Simulation summary

Crystal & Symmetry & Theory & Cell volume V (Z = 4) [Å³] \\
\hline
LaSe2 & Immm & DFT (r2SCAN) & 357.1 \\